DFT results

BaNdGaO4 (P2_12_12_1, #19) by r2SCAN shifted to the HSE06 gap => static index of refraction (electronic only) 1.96, electronic dielectric constant 3.82, refractive index n (λ = 589 nm) 1.99, birefringence in the long-wavelength limit 0.020, birefringence value (Δn) at λ = 589 nm 0.021, νd 42
Cs3AsS4 (I-43m) by r2SCAN+rVV10 shifted to the HSE06 gap => static index of refraction (electronic only) 1.93, electronic dielectric constant 3.72, refractive index n (λ = 589 nm) 1.99, νd 19, photon energy hν at the 1 per micron onset of direct absorption 3.76 eV, calculated E_onset − Eg 0.32 eV
RbLuZnO3 (Cmcm) by r2SCAN shifted to the HSE06 gap => static index of refraction (electronic only) 1.80, electronic dielectric constant 3.23, refractive index n (λ = 589 nm) 1.83, birefringence in the long-wavelength limit 0.081, birefringence value (Δn) at λ = 589 nm 0.086, νd 39
Na2Hg(CO3)2 (R-3, #148) by r2SCAN shifted to the HSE06 gap => static index of refraction (electronic only) 1.73, electronic dielectric constant 2.98, refractive index n (λ = 589 nm) 1.76, birefringence in the long-wavelength limit 0.178, birefringence value (Δn) at λ = 589 nm 0.195, νd 29
Zn2CoF6 (R3, #146) by r2SCAN+U shifted to the HSE06 gap => static index of refraction (electronic only) 1.51, electronic dielectric constant 2.28, refractive index n (λ = 589 nm) 1.52, birefringence in the long-wavelength limit 0.010, birefringence value (Δn) at λ = 589 nm 0.011, νd 67
La7YAl8O24 (Pm-3m, #221) by r2SCAN shifted to the HSE06 gap => static index of refraction (electronic only) 2.03, electronic dielectric constant 4.13, refractive index n (λ = 589 nm) 2.07, νd 43, photon energy hν at the 1 per micron onset of direct absorption 5.76 eV, calculated E_onset − Eg 0.97 eV
Tl2LaPuSe4 (P2/m, #10) by r2SCAN+rVV10 shifted to the HSE06 gap => static index of refraction (electronic only) 2.57, electronic dielectric constant 6.59, refractive index n (λ = 589 nm) 2.77, birefringence in the long-wavelength limit 0.055, birefringence value (Δn) at λ = 589 nm 0.160, photon energy hν at the 1 per micron onset of direct absorption 2.46 eV
calcite LuBO3 (R-3c) by r2SCAN shifted to the HSE06 gap => static index of refraction (electronic only) 1.78, electronic dielectric constant 3.16, refractive index n (λ = 589 nm) 1.80, birefringence in the long-wavelength limit 0.054, birefringence value (Δn) at λ = 589 nm 0.056, νd 66
double perovskite Ca2TiSiO6 by r2SCAN shifted to the HSE06 gap => static index of refraction (electronic only) 2.07, electronic dielectric constant 4.28, refractive index n (λ = 589 nm) 2.12, νd 26, photon energy hν at the 1 per micron onset of direct absorption 4.26 eV, calculated E_onset − Eg 0.19 eV
Rb2Au2PaTe4 (C2/m) by r2SCAN+rVV10 shifted to the HSE06 gap => static index of refraction (electronic only) 2.69, electronic dielectric constant 7.22, refractive index n (λ = 589 nm) 3.00, birefringence in the long-wavelength limit 0.488, birefringence value (Δn) at λ = 589 nm 0.431, photon energy hν at the 1 per micron onset of direct absorption 1.60 eV
rubidium chromate (Pnma, #62) by r2SCAN shifted to the HSE06 gap => static index of refraction (electronic only) 1.81, electronic dielectric constant 3.28, refractive index n (λ = 589 nm) 1.86, birefringence in the long-wavelength limit 0.013, birefringence value (Δn) at λ = 589 nm 0.014, νd 22 [measured: refractive index 1.71 (orthorhombic, at 589 nm)]
KLaZrO4 (P-421m) by r2SCAN shifted to the HSE06 gap => static index of refraction (electronic only) 1.90, electronic dielectric constant 3.62, refractive index n (λ = 589 nm) 1.93, birefringence in the long-wavelength limit 0.063, birefringence value (Δn) at λ = 589 nm 0.065, νd 41
K4As2O5 (Cm) by r2SCAN shifted to the HSE06 gap => static index of refraction (electronic only) 1.70, electronic dielectric constant 2.89, refractive index n (λ = 589 nm) 1.74, birefringence in the long-wavelength limit 0.068, birefringence value (Δn) at λ = 589 nm 0.082, νd 28
K2InVF6 (P-1) by r2SCAN+U shifted to the HSE06 gap => static index of refraction (electronic only) 1.59, electronic dielectric constant 2.54, refractive index n (λ = 589 nm) 1.62, birefringence in the long-wavelength limit 0.024, birefringence value (Δn) at λ = 589 nm 0.030, νd 30
RbBaInP2 (C2/m) by r2SCAN+rVV10 shifted to the HSE06 gap => static index of refraction (electronic only) 2.82, electronic dielectric constant 7.94, refractive index n (λ = 589 nm) 3.18, birefringence in the long-wavelength limit 0.174, birefringence value (Δn) at λ = 589 nm 0.296, photon energy hν at the 1 per micron onset of direct absorption 1.12 eV
KSeH (R3m, #160) by r2SCAN+rVV10 shifted to the HSE06 gap => static index of refraction (electronic only) 1.78, electronic dielectric constant 3.18, refractive index n (λ = 589 nm) 1.84, birefringence in the long-wavelength limit 0.021, birefringence value (Δn) at λ = 589 nm 0.010, νd 20
K2B4O5(OH)4 (Pbcn) by r2SCAN shifted to the HSE06 gap => static index of refraction (electronic only) 1.50, electronic dielectric constant 2.26, refractive index n (λ = 589 nm) 1.51, birefringence in the long-wavelength limit 0.043, birefringence value (Δn) at λ = 589 nm 0.044, νd 88
ZnMnTeSe (R3m, #160) by r2SCAN+rVV10 shifted to the HSE06 gap => static index of refraction (electronic only) 2.55, electronic dielectric constant 6.50, refractive index n (λ = 589 nm) 2.76, birefringence in the long-wavelength limit 0.033, birefringence value (Δn) at λ = 589 nm 0.037, photon energy hν at the 1 per micron onset of direct absorption 2.81 eV
K4CdV5O15Cl (P4, #75) by r2SCAN shifted to the HSE06 gap => static index of refraction (electronic only) 1.87, electronic dielectric constant 3.51, refractive index n (λ = 589 nm) 1.93, birefringence in the long-wavelength limit 0.019, birefringence value (Δn) at λ = 589 nm 0.001, νd 20
Tl3Co2PaO6 (C2/m, #12) by r2SCAN+U shifted to the HSE06 gap => static index of refraction (electronic only) 2.83, electronic dielectric constant 8.01, refractive index n (λ = 589 nm) 3.39, birefringence in the long-wavelength limit 0.294, birefringence value (Δn) at λ = 589 nm 0.627, photon energy hν at the 1 per micron onset of direct absorption 1.69 eV
LiBaTmTe3 (Cmcm, #63) by r2SCAN+rVV10 shifted to the HSE06 gap => static index of refraction (electronic only) 2.64, electronic dielectric constant 6.95, refractive index n (λ = 589 nm) 2.96, birefringence in the long-wavelength limit 0.081, birefringence value (Δn) at λ = 589 nm 0.250, photon energy hν at the 1 per micron onset of direct absorption 2.19 eV
Fr2NiH6 (Fm-3m) by r2SCAN shifted to the HSE06 gap => static index of refraction (electronic only) 1.75, electronic dielectric constant 3.07, refractive index n (λ = 589 nm) 1.80, νd 22, photon energy hν at the 1 per micron onset of direct absorption 4.52 eV, calculated E_onset − Eg 0.03 eV
CaScGaS4 (Imma, #74) by r2SCAN shifted to the HSE06 gap => static index of refraction (electronic only) 2.45, electronic dielectric constant 5.98, refractive index n (λ = 589 nm) 2.59, birefringence in the long-wavelength limit 0.042, birefringence value (Δn) at λ = 589 nm 0.059, photon energy hν at the 1 per micron onset of direct absorption 2.58 eV
Ag3SbTe3 (R-3, #148) by r2SCAN+rVV10 shifted to the HSE06 gap => static index of refraction (electronic only) 4.78, electronic dielectric constant 22.8, refractive index n (λ = 589 nm) 4.82, birefringence in the long-wavelength limit 0.287, birefringence value (Δn) at λ = 589 nm 0.942, photon energy hν at the 1 per micron onset of direct absorption 1.15 eV
K3Ca2IrO6 (C2/m, #12) by r2SCAN shifted to the HSE06 gap => static index of refraction (electronic only) 2.10, electronic dielectric constant 4.40, refractive index n (λ = 589 nm) 1.64, birefringence in the long-wavelength limit 0.267, birefringence value (Δn) at λ = 589 nm 1.127, photon energy hν at the 1 per micron onset of direct absorption 1.75 eV
WMo2Te4Se2 (P3m1, #156) by r2SCAN+rVV10 shifted to the HSE06 gap => static index of refraction (electronic only) 3.78, electronic dielectric constant 14.3, refractive index n (λ = 589 nm) 4.91, birefringence in the long-wavelength limit 0.861, birefringence value (Δn) at λ = 589 nm 1.540, photon energy hν at the 1 per micron onset of direct absorption 1.37 eV
C3H6ClN3 (P2_1/c, #14) by r2SCAN+rVV10 shifted to the HSE06 gap => static index of refraction (electronic only) 1.67, electronic dielectric constant 2.80, refractive index n (λ = 589 nm) 1.70, birefringence in the long-wavelength limit 0.093, birefringence value (Δn) at λ = 589 nm 0.101, νd 39
Ba2GaTiS5 (Cmc2_1, #36) by r2SCAN+rVV10 shifted to the HSE06 gap => static index of refraction (electronic only) 2.30, electronic dielectric constant 5.29, refractive index n (λ = 589 nm) 2.43, birefringence in the long-wavelength limit 0.108, birefringence value (Δn) at λ = 589 nm 0.195, photon energy hν at the 1 per micron onset of direct absorption 2.49 eV
Ba2FeF6 (Cmce, #64) by r2SCAN+U shifted to the HSE06 gap => static index of refraction (electronic only) 1.52, electronic dielectric constant 2.30, refractive index n (λ = 589 nm) 1.53, birefringence in the long-wavelength limit 0.010, birefringence value (Δn) at λ = 589 nm 0.012, νd 68
CeCu2NpO2S2 (P4mm, #99) by r2SCAN shifted to the HSE06 gap => static index of refraction (electronic only) 2.53, electronic dielectric constant 6.43, refractive index n (λ = 589 nm) 2.72, birefringence in the long-wavelength limit 0.125, birefringence value (Δn) at λ = 589 nm 0.194, photon energy hν at the 1 per micron onset of direct absorption 2.24 eV